{"compound": "MgTi3O4", "space_group": "R-3", "method": "r²SCAN+U", "mass per unit volume [g cm⁻³]": 4.43, "energy above the convex hull of competing phases [meV per atom]": 93}
{"compound": "monoclinic KUSe4", "space_group": "C2/m", "method": "r²SCAN+rVV10", "mass per unit volume [g cm⁻³]": 5.73, "energy above the convex hull of competing phases [meV per atom]": 37, "cohesive energy of the solid [eV per atom]": 4.15}
{"compound": "hexagonal IrB", "space_group": "P-6m2", "method": "PBEsol", "mass per unit volume [g cm⁻³]": 15.85, "energy above the convex hull of competing phases [meV per atom]": 21, "density of states at the Fermi level [per eV per atom]": 0.43}
{"compound": "Ba2MnO3", "space_group": "C2/c", "method": "r2SCAN", "mass per unit volume [g cm⁻³]": 6.00, "energy above the convex hull of competing phases [meV per atom]": -11, "cohesive energy of the solid [eV per atom]": 5.19}
{"compound": "cubic Th3ZrNi4Sn4", "space_group": "P-43m", "method": "r²SCAN+rVV10", "mass per unit volume [g cm⁻³]": 9.32, "energy above the convex hull of competing phases [meV per atom]": 50, "cohesive energy of the solid [eV per atom]": 5.57}
{"compound": "tetragonal VPd5", "space_group": "P4/nmm", "method": "r2SCAN", "mass per unit volume [g cm⁻³]": 11.03, "energy above the convex hull of competing phases [meV per atom]": 9, "cohesive energy of the solid [eV per atom]": 4.41, "density of states at the Fermi level [per eV per atom]": 0.72}
{"compound": "SiAlZrYON glass (27 at.% Si, 5 at.% Al, 3.5 at.% Zr, 3.1 at.% Y, 38.1 at.% O and 23.3 at.% N)", "method": "r²SCAN+rVV10", "remark": "a learned potential made the glass", "mass density ρ_m [g cm⁻³]": 3.297, "Young's modulus [GPa]": 135.579, "mean number of nearest neighbours around a cation": 4.424, "bond length (mean) [angstrom]": 1.840, "formation energy [eV per atom]": -2.330}
{"compound": "Co-Fe-Zr-Nb glass (21 at.% Fe, 17 at.% Zr and 12 at.% Nb, balance Co)", "method": "r2SCAN", "remark": "a learned potential made the glass", "dens. [g cm⁻³]": 8.15}
{"compound": "Na3Zn2P3", "space_group": "P-1", "system": "no spin", "method": "r2SCAN", "mass per unit volume [g cm⁻³]": 3.13, "cohesive energy of the solid [eV per atom]": 2.55}
{"compound": "triclinic C16H13NO7Zn", "space_group": "P-1", "method": "r²SCAN+rVV10", "mass per unit volume [g cm⁻³]": 1.88}
{"compound": "monoclinic InTaO4", "space_group": "C2/m", "method": "r2SCAN", "mass per unit volume [g cm⁻³]": 6.993, "average nearest-neighbor distance ⟨d_NN⟩ [angstrom]": 1.945, "a-axis length [angstrom]": 13.25, "lattice constant b [angstrom]": 3.889, "c-axis lattice parameter [angstrom]": 6.949, "β (conventional cell) [degrees]": 107.4}
{"compound": "trigonal ZnZrB4C16N16", "space_group": "P-3m1", "method": "r²SCAN+rVV10", "mass per unit volume [g cm⁻³]": 1.78, "energy above the convex hull of competing phases [meV per atom]": 604, "cohesive energy of the solid [eV per atom]": 5.97, "density of states at the Fermi level [per eV per atom]": 0.08}
{"compound": "monoclinic LiWO3", "space_group": "Cc", "method": "r²SCAN+U", "mass per unit volume [g cm⁻³]": 7.68, "energy above the convex hull of competing phases [meV per atom]": 38, "density of states at the Fermi level [per eV per atom]": 0.05}
{"compound": "hexagonal Eu5Zr3S12", "space_group": "P-62m", "method": "r2SCAN", "mass per unit volume [g cm⁻³]": 5.06}
{"compound": "triclinic W26S53", "space_group": "P1", "method": "r²SCAN+D4", "mass per unit volume [g cm⁻³]": 7.19, "energy above the convex hull of competing phases [meV per atom]": 26}
{"compound": "triclinic Ti8Ta5N15", "space_group": "P-1", "method": "r2SCAN", "mass per unit volume [g cm⁻³]": 8.57, "cohesive energy of the solid [eV per atom]": 6.97, "density of states at the Fermi level [per eV per atom]": 0.24}
{"compound": "trigonal Rh2AlSi2", "space_group": "P-3m1", "method": "r2SCAN", "mass per unit volume [g cm⁻³]": 6.683, "average nearest-neighbor distance ⟨d_NN⟩ [angstrom]": 2.396, "a-axis length [angstrom]": 4.109, "c-axis lattice parameter [angstrom]": 4.912, "average Rh-site bond length (8 nearest neighbors) [angstrom]": 2.505}
{"compound": "hexagonal Y3NiLi2Al3", "space_group": "P-62m", "method": "r2SCAN", "mass per unit volume [g cm⁻³]": 3.837, "average nearest-neighbor distance ⟨d_NN⟩ [angstrom]": 2.721, "a-axis length [angstrom]": 7.055, "c-axis lattice parameter [angstrom]": 4.220, "average Li-site bond length (9 nearest neighbors) [angstrom]": 2.961}
{"compound": "cubic NbCo2Cu", "space_group": "Fm-3m", "system": "biaxially strained by -0.75% in the (001) plane", "method": "r2SCAN", "mass per unit volume [g cm⁻³]": 9.370, "average nearest-neighbor distance ⟨d_NN⟩ [angstrom]": 2.509, "shortest Nb–neighbor distance in the first coordination shell [angstrom]": 2.509, "distance from niobium to the furthest atom in its first coordination sphere [angstrom]": 2.509, "out-of-plane strain ε_⊥ for the (001) orientation [%]": 1.309}
{"compound": "amorphous As26Ge26Ga17Se31", "method": "r²SCAN+rVV10", "remark": "a learned potential made the glass", "mass density ρ_m [g cm⁻³]": 4.912, "Young's modulus [GPa]": 44.313, "average number of nearest neighbors per atom": 3.303, "bond length (mean) [angstrom]": 2.471, "formation energy [eV per atom]": -0.178}
{"compound": "rhombohedral Sr6Cd2As2S5", "space_group": "R-3m", "method": "r²SCAN+rVV10", "mass per unit volume [g cm⁻³]": 4.40, "energy above the convex hull of competing phases [meV per atom]": 10, "cohesive energy of the solid [eV per atom]": 4.30}
{"compound": "hexagonal Sc2TiNi3", "space_group": "P63/mmc", "method": "PBEsol", "mass per unit volume [g cm⁻³]": 6.022, "average nearest-neighbor distance ⟨d_NN⟩ [angstrom]": 2.566, "a-axis length [angstrom]": 5.059, "c-axis lattice parameter [angstrom]": 7.808, "average distance between Ti and its 6 nearest neighbours [angstrom]": 2.475}
{"compound": "La4Mg5", "space_group": "I4/mmm", "method": "r2SCAN", "mass per unit volume [g cm⁻³]": 4.11}
{"compound": "SiYON glass (27.5 at.% Si, 11.8 at.% Y, 36.4 at.% O and 24.3 at.% N)", "method": "a learned potential", "ρ_mass [g cm⁻³]": 3.548, "total atom concentration [atoms/nm³]": 77.855, "mean cation co-ordination number": 4.755}